We ran r²SCAN on Tm2Ni2Cd3 (space group Cmmm) and found that its conventional cell volume is 276.8 Å³ and its number of formula units Z is 2. When orthorhombic TiWGe2Si2 (space group Amm2) is calculated with PET-OMat-S (machine-learned potential), the unit cell volume (Z = 2) is 177.7 Å³. When Mn3GeO5 (space group P-421m) is calculated with PBE+U, the cell volume V is 229.5 Å³ and the number of formula units Z is 2. We ran r²SCAN on orthorhombic CuZn2O3 (space group Imm2) and found that its conventional cell volume is 121.6 Å³ and its number of formula units Z is 2. We ran r²SCAN+rVV10 on Pb2Bi2Te5 (space group P-3m1) and found that its unit-cell volume is 317.1 Å³, its number of atoms in the cell is 9 and its volume per atom is 35.23 Å³. When orthorhombic Ga5Sb3Se3 (space group Pmm2) is calculated with r²SCAN-L, the volume of the unit cell is 310.8 Å³, the number of atoms in the cell is 11 and the volume per atom is 28.25 Å³. When tetragonal YIr3P (space group I4mm) is calculated with r²SCAN, the volume of the conventional unit cell (10 atoms) is 165.9 Å³. We ran PBE on rhombohedral AgCu3O2 (space group R-3m) and found that its volume of the unit cell (hexagonal axes) is 269.8 Å³, its number of formula units Z is 3 and its volume per atom is 14.99 Å³. We ran r²SCAN on rhombohedral Ra2BiNbO6 (space group R-3) and found that its unit cell volume (hexagonal axes, Z = 3) is 489.6 Å³. When tetragonal La2ScTe2S2 (space group I4/mmm) is calculated with r²SCAN, the unit cell volume (Z = 2) is 385.5 Å³. We ran PBE+D3(BJ) on antifluorite Rb2S (space group Fm-3m) and found that its volume of the unit cell is 457.6 Å³ and its number of atoms in the cell is 12. When cubic SnGeO4 (space group F-43m) is calculated with PBEsol, the unit-cell volume is 590.6 Å³ and the number of formula units Z is 4.